Simulation summary

Within DFT-r2SCAN, Ca₄SiSb (P4/mmm) is found to have a perceptual lightness L* of 62, an a* of -2, a CIE 1976 b* coordinate of -4 and a chroma C* of 4.

Within DFT-r2SCAN, Fe₂Co₂Al (R-3m) is found to have a perceptual lightness L* of 78, an a* of 2, a CIE 1976 b* coordinate of 5 and a chroma C* of 5.

SrLa₂YS₄ (P2/m) was studied in DFT-r2SCAN, where its perceptual lightness L* equals 58, its a* equals 5, its CIE 1976 b* coordinate equals 29 and its chroma C* equals 29.

Ir₂AgGa₂ (P4/mbm) was studied in DFT-r2SCAN, where its perceptual lightness L* equals 77, its a* equals -5, its CIE 1976 b* coordinate equals 8 and its chroma C* equals 10.

YRh₂Sn (Fm-3m) was studied in DFT-r2SCAN, where its perceptual lightness L* equals 70, its a* equals 6, its CIE 1976 b* coordinate equals -5 and its chroma C* equals 7.

La2IrPt4Ga3 (P-4m2) was studied in DFT-r2SCAN, where its perceptual lightness L* equals 79, its a* equals 2, its CIE 1976 b* coordinate equals 8 and its chroma C* equals 9.

Within DFT-r2SCAN, Mg₄GaSn₂ (I4/mmm) is found to have a perceptual lightness L* of 86, an a* of 1, a CIE 1976 b* coordinate of 1 and a chroma C* of 2.

ZrTiNi2 (P21/m) was studied in DFT-r2SCAN, where its perceptual lightness L* equals 79, its a* equals -1, its CIE 1976 b* coordinate equals 1 and its chroma C* equals 2.